{"compound": "NaCoS2O8", "space_group": "Pnnm", "method": "PBE+U", "remark": "another spin order may be lower", "total spin moment [μB per formula unit]": 2.00}
{"compound": "HfMn2Pt8", "space_group": "C2/m", "method": "DFT (r2SCAN)", "total spin moment [μB/formula unit]": 0.00}
{"compound": "Sr2WMoO6", "space_group": "Fm-3m", "method": "DFT-PBEsol", "net moment [μB/formula unit]": 0.48}
{"compound": "orthorhombic CuNa3O4V", "space_group": "Cmcm", "method": "PBE+U", "net moment per formula unit [μB]": 0.00}
{"compound": "monoclinic palladium bromide (PdBr2)", "space_group": "C2/c", "method": "r²SCAN+rVV10", "total spin moment [μB/formula unit]": 0.00}
{"compound": "orthorhombic CFeIrMgRu", "space_group": "Pmmm", "method": "DFT (r2SCAN)", "remark": "not the ground state", "total magnetic moment per formula unit [μB]": 3.20}
{"compound": "rhombohedral InTeTl", "space_group": "R-3m", "method": "r²SCAN+rVV10", "total magnetization [μB per formula unit]": 0.00}
{"compound": "WAl3B8", "space_group": "P6/mmm", "method": "DFT (r2SCAN)", "total magnetization [μB per formula unit]": 0.00}
{"compound": "hexagonal N4Si2W", "space_group": "P-6m2", "method": "DFT (r2SCAN)", "net magnetic moment [μB per formula unit]": 0.00}
{"compound": "AgCdAlTe3", "space_group": "C2221", "method": "r²SCAN+rVV10", "magnetic moment [μB per formula unit]": 0.00}
{"compound": "tetragonal KOsP", "space_group": "P4/nmm", "method": "r²SCAN+rVV10", "total magnetization [μB per formula unit]": 0.1}
{"compound": "orthorhombic Al5NiRh6", "space_group": "Cmmm", "method": "HISS", "remark": "other calculations of this phase find no net moment", "magnetic moment [μB/formula unit]": 1.09}
{"compound": "tetragonal In2Na16S7", "space_group": "I4/mmm", "method": "r²SCAN+rVV10", "total magnetic moment per formula unit [μ_B]": 0.00}
{"compound": "Li2BaGeSe4", "space_group": "I-42m", "method": "DFT (r2SCAN)", "magnetic moment [μB/formula unit]": 0.00}
{"compound": "KNaUCl6", "space_group": "Cm", "method": "hybrid DFT (HSE06)", "remark": "another spin order may be lower", "total magnetic moment per formula unit [μ_B]": 2.00}
{"compound": "hexagonal Pt2Tl", "space_group": "P6_3/mmc", "method": "DFT (r2SCAN)", "total magnetization [μB per formula unit]": 0.00}